We ran r2SCAN on In2Ge2O7 in Fd-3m and found that its density-of-states mass of conduction electrons is 0.23 mₑ, its conduction band effective density of states N_c at 300 K is 2.7e+18 cm^-3, its energy offset of the second conduction band from the first is 3.25 eV, its valence-band hole effective mass is 4.0 mₑ, its valence-band density-of-states effective mass is 14 mₑ and its effective valence band density of states (300 K) is 1.3e+21 cm^-3.
We ran r2SCAN on Pb2PtNpO6 in C2/m and found that its density-of-states mass of conduction electrons is 4.8 mₑ, its conduction band effective density of states N_c at 300 K is 2.6e+20 cm^-3, its gap to the next-higher conduction band in the same spin channel is 0.22 eV, its valence-band hole effective mass is 2.2 mₑ, its valence-band density-of-states effective mass is 3.5 mₑ and its effective valence band density of states (300 K) is 1.6e+20 cm^-3.
We ran r2SCAN+rVV10 on Hf₃ZrSe₈ in R3̄m and found that its density-of-states mass of conduction electrons is 1.1 mₑ, its conduction band effective density of states N_c at 300 K is 2.9e+19 cm^-3, its energy offset of the second conduction band from the first is 0.00 eV, its valence-band hole effective mass is 0.37 mₑ, its valence-band density-of-states effective mass is 0.92 mₑ and its effective valence band density of states (300 K) is 2.2e+19 cm^-3.
We ran r2SCAN on CuMgV₂O₇ in P2/c and found that its density-of-states mass of conduction electrons is 7.9 mₑ, its conduction band effective density of states N_c at 300 K is 5.6e+20 cm^-3, its gap to the next-higher conduction band in the same spin channel is 0.15 eV, its valence-band hole effective mass is 40 mₑ, its valence-band density-of-states effective mass is 16 mₑ and its effective valence band density of states (300 K) is 1.6e+21 cm^-3.
When tin monosulfide in P3m1 is calculated with r2SCAN+rVV10, the density-of-states mass of conduction electrons is 0.63 mₑ, the conduction band effective density of states N_c at 300 K is 1.3e+19 cm^-3, the energy offset of the second conduction band from the first is 4.28 eV, the valence-band hole effective mass is 0.49 mₑ, the valence-band density-of-states effective mass is 1.3 mₑ and the effective valence band density of states (300 K) is 3.5e+19 cm^-3. In experiments on SnS (orthorhombic, Pnma), the hole mass is 0.95 m_e (density-of-states).
When K₄NdEr₃Se₈ in R3̄m is calculated with r2SCAN+rVV10, the density-of-states mass of conduction electrons is 1.2 mₑ, the conduction band effective density of states N_c at 300 K is 3.1e+19 cm^-3, the energy offset of the second conduction band from the first is 0.00 eV, the valence-band hole effective mass is 0.69 mₑ, the valence-band density-of-states effective mass is 1.3 mₑ and the effective valence band density of states (300 K) is 3.9e+19 cm^-3.
We ran r2SCAN on Tb(SeO₃)Cl in Pnma and found that its density-of-states mass of conduction electrons is 13 mₑ, its conduction band effective density of states N_c at 300 K is 1.1e+21 cm^-3, its energy offset of the second conduction band from the first is 0.00 eV, its valence-band hole effective mass is 4.4 mₑ, its valence-band density-of-states effective mass is 7.5 mₑ and its effective valence band density of states (300 K) is 5.2e+20 cm^-3.
When Li₂BiNpTe₄ in P2/m is calculated with r2SCAN+rVV10, the density-of-states mass of conduction electrons is 0.43 mₑ, the conduction band effective density of states N_c at 300 K is 7e+18 cm^-3, the gap to the next-higher conduction band in the same spin channel is 0.10 eV, the valence-band hole effective mass is 2.4 mₑ, the valence-band density-of-states effective mass is 3.8 mₑ and the effective valence band density of states (300 K) is 1.8e+20 cm^-3.
When K2In2RuO6 in C2/m is calculated with r2SCAN, the density-of-states mass of conduction electrons is 2.3 mₑ, the conduction band effective density of states N_c at 300 K is 8.7e+19 cm^-3, the gap to the next-higher conduction band in the same spin channel is 0.49 eV, the exchange splitting between the conduction band minima of the two spin channels is 1.51 eV, the valence-band hole effective mass is 1.7 mₑ and the valence-band density-of-states effective mass is 4.6 mₑ.
When C₁₁H₁₅ClN₂O₃S in P1̄ is calculated with r2SCAN+rVV10, the density-of-states mass of conduction electrons is 6.4 mₑ, the conduction band effective density of states N_c at 300 K is 4.1e+20 cm^-3, the energy offset of the second conduction band from the first is 0.15 eV, the valence-band hole effective mass is 33 mₑ, the valence-band density-of-states effective mass is 15 mₑ and the effective valence band density of states (300 K) is 1.4e+21 cm^-3.
When C7H15NO3 in P21 is calculated with r2SCAN+rVV10, the density-of-states mass of conduction electrons is 4.5 mₑ, the conduction band effective density of states N_c at 300 K is 2.4e+20 cm^-3, the energy offset of the second conduction band from the first is 0.02 eV, the valence-band density-of-states effective mass is 34 mₑ, the effective valence band density of states (300 K) is 4.9e+21 cm^-3 and the E(VB) − E(VB−1) is 0.00 eV.
When Na₂Ge₂S₅ in Cmcm is calculated with r2SCAN, the density-of-states mass of conduction electrons is 1.0 mₑ, the conduction band effective density of states N_c at 300 K is 2.6e+19 cm^-3, the energy offset of the second conduction band from the first is 0.11 eV, the valence-band hole effective mass is 1.9 mₑ, the valence-band density-of-states effective mass is 8.0 mₑ and the effective valence band density of states (300 K) is 5.7e+20 cm^-3.
When stannite-type CZTS is calculated with r2SCAN, the density-of-states mass of conduction electrons is 0.11 mₑ, the conduction band effective density of states N_c at 300 K is 9.8e+17 cm^-3, the energy offset of the second conduction band from the first is 1.68 eV, the valence-band hole effective mass is 0.77 mₑ, the valence-band density-of-states effective mass is 1.6 mₑ and the effective valence band density of states (300 K) is 5e+19 cm^-3.
We ran r2SCAN+U on CeSc(BO₃)₂ in R3̄ and found that its density-of-states mass of conduction electrons is 6.9 mₑ, its conduction band effective density of states N_c at 300 K is 4.5e+20 cm^-3, its gap to the next-higher conduction band in the same spin channel is 0.03 eV, its exchange splitting between the conduction band minima of the two spin channels is 0.69 eV, its valence-band density-of-states effective mass is 28 mₑ and its effective valence band density of states (300 K) is 3.7e+21 cm^-3.
When RbBCl₄ in P4̄2₁c is calculated with r2SCAN+rVV10, the density-of-states mass of conduction electrons is 0.85 mₑ, the conduction band effective density of states N_c at 300 K is 2e+19 cm^-3, the energy offset of the second conduction band from the first is 0.42 eV, the valence-band hole effective mass is 5.5 mₑ, the valence-band density-of-states effective mass is 12 mₑ and the effective valence band density of states (300 K) is 1.1e+21 cm^-3.
When gallium tribromide in P2₁/c is calculated with r2SCAN+rVV10, the density-of-states mass of conduction electrons is 0.52 mₑ, the conduction band effective density of states N_c at 300 K is 9.4e+18 cm^-3, the energy offset of the second conduction band from the first is 0.20 eV, the valence-band hole effective mass is 3.2 mₑ, the valence-band density-of-states effective mass is 11 mₑ and the effective valence band density of states (300 K) is 9.3e+20 cm^-3.
When NaRaPS₄ in P2₁/m is calculated with r2SCAN+rVV10, the density-of-states mass of conduction electrons is 1.2 mₑ, the conduction band effective density of states N_c at 300 K is 3.2e+19 cm^-3, the energy offset of the second conduction band from the first is 0.66 eV, the valence-band hole effective mass is 1.2 mₑ, the valence-band density-of-states effective mass is 2.6 mₑ and the effective valence band density of states (300 K) is 1.1e+20 cm^-3.
When LiZn₄P₃ in R3̄m is calculated with r2SCAN, the density-of-states mass of conduction electrons is 1.1 mₑ, the conduction band effective density of states N_c at 300 K is 2.7e+19 cm^-3, the energy offset of the second conduction band from the first is 0.99 eV, the valence-band hole effective mass is 0.56 mₑ, the valence-band density-of-states effective mass is 1.0 mₑ and the effective valence band density of states (300 K) is 2.6e+19 cm^-3.
When C₈H₁₆Ba₂O₁₄ in P1̄ is calculated with r2SCAN+rVV10, the density-of-states mass of conduction electrons is 10 mₑ, the conduction band effective density of states N_c at 300 K is 8.1e+20 cm^-3, the energy offset of the second conduction band from the first is 0.30 eV, the valence-band hole effective mass is 4.9 mₑ, the valence-band density-of-states effective mass is 6.3 mₑ and the effective valence band density of states (300 K) is 3.9e+20 cm^-3.
When ZnTa2O6 in C2/m is calculated with r2SCAN, the density-of-states mass of conduction electrons is 3.3 mₑ, the conduction band effective density of states N_c at 300 K is 1.5e+20 cm^-3, the energy offset of the second conduction band from the first is 0.08 eV, the valence-band hole effective mass is 2.0 mₑ, the valence-band density-of-states effective mass is 4.5 mₑ and the effective valence band density of states (300 K) is 2.4e+20 cm^-3.
We ran r2SCAN+rVV10 on K₂CdZr(C₂O₄)₄·8H₂O in I4̄ and found that its density-of-states mass of conduction electrons is 12 mₑ, its conduction band effective density of states N_c at 300 K is 1e+21 cm^-3, its energy offset of the second conduction band from the first is 0.37 eV, its valence-band hole effective mass is 4.8 mₑ, its valence-band density-of-states effective mass is 6.5 mₑ and its effective valence band density of states (300 K) is 4.2e+20 cm^-3.
We ran r2SCAN+rVV10 on Cs₃PrY₂Se₆ in C2/m and found that its density-of-states mass of conduction electrons is 1.2 mₑ, its conduction band effective density of states N_c at 300 K is 3.4e+19 cm^-3, its energy offset of the second conduction band from the first is 0.47 eV, its valence-band hole effective mass is 0.83 mₑ, its valence-band density-of-states effective mass is 1.5 mₑ and its effective valence band density of states (300 K) is 4.7e+19 cm^-3.
When RbLiGa₂H₈ in R3̄ is calculated with r2SCAN, the density-of-states mass of conduction electrons is 2.1 mₑ, the conduction band effective density of states N_c at 300 K is 7.7e+19 cm^-3, the energy offset of the second conduction band from the first is 0.35 eV, the valence-band hole effective mass is 1.8 mₑ, the valence-band density-of-states effective mass is 5.7 mₑ and the effective valence band density of states (300 K) is 3.4e+20 cm^-3.
We ran r2SCAN+rVV10 on AgBi₅Se₈ in F4̄3m and found that its density-of-states mass of conduction electrons is 0.98 mₑ, its conduction band effective density of states N_c at 300 K is 2.4e+19 cm^-3, its energy offset of the second conduction band from the first is 0.39 eV, its valence-band hole effective mass is 2.1 mₑ, its valence-band density-of-states effective mass is 7.9 mₑ and its effective valence band density of states (300 K) is 5.6e+20 cm^-3.
We ran r2SCAN on Ba₃Si₂ in P4₃2₁2 and found that its density-of-states mass of conduction electrons is 4.6 mₑ, its conduction band effective density of states N_c at 300 K is 2.5e+20 cm^-3, its energy offset of the second conduction band from the first is 0.00 eV, its valence-band hole effective mass is 2.0 mₑ, its valence-band density-of-states effective mass is 4.3 mₑ and its effective valence band density of states (300 K) is 2.3e+20 cm^-3.
When Na₂Ag₂NpTe₄ in C2/m is calculated with r2SCAN+rVV10, the density-of-states mass of conduction electrons is 5.1 mₑ, the conduction band effective density of states N_c at 300 K is 2.9e+20 cm^-3, the gap to the next-higher conduction band in the same spin channel is 0.00 eV, the valence-band hole effective mass is 0.69 mₑ, the valence-band density-of-states effective mass is 1.4 mₑ and the effective valence band density of states (300 K) is 4.1e+19 cm^-3.
When C₁₈H₂₂N₄O₈ in P1̄ is calculated with r2SCAN+rVV10, the density-of-states mass of conduction electrons is 6.0 mₑ, the conduction band effective density of states N_c at 300 K is 3.7e+20 cm^-3, the energy offset of the second conduction band from the first is 0.84 eV, the valence-band hole effective mass is 7.4 mₑ, the valence-band density-of-states effective mass is 9.6 mₑ and the effective valence band density of states (300 K) is 7.5e+20 cm^-3.
When Tl4USe4 in C2/m is calculated with r2SCAN+rVV10, the density-of-states mass of conduction electrons is 2.2 mₑ, the conduction band effective density of states N_c at 300 K is 8.3e+19 cm^-3, the gap to the next-higher conduction band in the same spin channel is 0.10 eV, the exchange splitting between the conduction band minima of the two spin channels is 0.44 eV, the valence-band hole effective mass is 3.0 mₑ and the valence-band density-of-states effective mass is 5.6 mₑ.
When C₃₆H₂₆N₈ in P1̄ is calculated with r2SCAN+rVV10, the density-of-states mass of conduction electrons is 2.2 mₑ, the conduction band effective density of states N_c at 300 K is 8.1e+19 cm^-3, the energy offset of the second conduction band from the first is 0.87 eV, the valence-band hole effective mass is 1.2 mₑ, the valence-band density-of-states effective mass is 1.8 mₑ and the effective valence band density of states (300 K) is 6.2e+19 cm^-3.
We ran r2SCAN+rVV10 on BaSI in C2/m and found that its density-of-states mass of conduction electrons is 2.6 mₑ, its conduction band effective density of states N_c at 300 K is 1.1e+20 cm^-3, its energy offset of the second conduction band from the first is 1.85 eV, its valence-band hole effective mass is 1.3 mₑ, its valence-band density-of-states effective mass is 2.7 mₑ and its effective valence band density of states (300 K) is 1.1e+20 cm^-3.
When K₃Na(SeO₃)₂ in P3̄m1 is calculated with r2SCAN, the density-of-states mass of conduction electrons is 1.9 mₑ, the conduction band effective density of states N_c at 300 K is 6.6e+19 cm^-3, the energy offset of the second conduction band from the first is 0.73 eV, the valence-band hole effective mass is 11 mₑ, the valence-band density-of-states effective mass is 10 mₑ and the effective valence band density of states (300 K) is 8e+20 cm^-3.
When In2CrSbO8 in Cmmm is calculated with r2SCAN+U, the density-of-states mass of conduction electrons is 4.7 mₑ, the conduction band effective density of states N_c at 300 K is 2.5e+20 cm^-3, the gap to the next-higher conduction band in the same spin channel is 0.34 eV, the valence-band hole effective mass is 2.2 mₑ, the valence-band density-of-states effective mass is 2.0 mₑ and the effective valence band density of states (300 K) is 7.2e+19 cm^-3.